orthorhombic Ti₂NiO₅ (Cmcm, orthorhombic) / r2SCAN / unit cell volume: 359.0 Å³ / number of atoms in the cell: 32